compound & space group & functional & reflectivity (450 nm) [%] & reflectivity (550 nm) [%] & reflectivity (633 nm) [%] & reflectivity (650 nm) [%] \\
\hline
La2Pd4ZnGa3 & No. 115 & r2SCAN & 43 & 57 & 61 & 61 \\